DFT results

Crystal & Symmetry & Method & Remark & Result \\
\hline
Cu$_6$ZrY & Pmm2 & r²SCAN & - & principal component of the electric field gradient at the yttrium site -3.27 ×10²¹ V/m²; Y quadrupolar asymmetry parameter η$_Q$ 0.55; principal component of the electric field gradient at the zirconium site 2.53 ×10²¹ V/m²; Zr quadrupolar asymmetry parameter η$_Q$ 0.08; Zr quadrupolar coupling constant C$_Q$ (absolute value) 10.8 MHz; highest Zr NQR frequency 3.22 MHz \\
BaAu2SiTe4 & I222 & r2SCAN+rVV10 & without LO-TO splitting & top zone-centre optical mode 353 cm⁻¹ \\
Rb$_3$BS$_3$ & P2$_1$/c & r2SCAN+rVV10 & - & elastic stiffness constant C$_{46}$ 3.8 GPa \\
LiTlCdBr4 & P21/m & r2SCAN+rVV10 & - & principal component of the electric field gradient at the cadmium site -10.3 ×10²¹ V/m²; Cd quadrupolar asymmetry parameter η$_Q$ 0.49 \\
Y5Rh2Au2 & Cmce & r²SCAN & - & principal component of the electric field gradient at the rhodium site -6.43 ×10²¹ V/m²; Rh quadrupolar asymmetry parameter η$_Q$ 0.57 \\
Mo$_2$ScBi$_3$O$_{12}$ & C2/c & r²SCAN & - & calculated density 6.89 g/cm^3; energy relative to the most stable decomposition products -9 meV atom⁻¹; cohesive energy 5.22 eV per atom \\
PtIrTeSe3 & Pnma & r²SCAN & - & net spin moment 0.00 μB/atom \\
WPt9Zn2 & P4/mmm & r²SCAN & - & ε$_2$^inter(3 eV) 20; ε$_2$^inter(5 eV) 6.4 \\